First-principles data

r2SCAN, of the electrons alone, at long wavelengths predicts that Si2N3H (Cmc21) has a n of 1.904 and an optical anisotropy Δn of 0.048.
HSE06 predicts that Ba₂GdNbO₆ (I4/m) (lattice parameters and atomic positions from r2SCAN+D3) (remark: on the structure from r²SCAN+D3, of the electrons alone, at long wavelengths) has a n of 2.07 and an optical anisotropy Δn of 0.0167.